With r2SCAN, we obtain for the (110) FeSi-type osmium monosilicide surface (Si-terminated, with OsSi beneath) a calculated forbidden gap width at the crystal surface of 0.00 eV.
Calculations on the (101) tetragonal AgAl<sub>5</sub>Se<sub>8</sub> surface [#111] (Se-terminated, with Se and 2 Al beneath) with r²SCAN+rVV10 yield a calculated forbidden gap width at the crystal surface of 1.61 eV.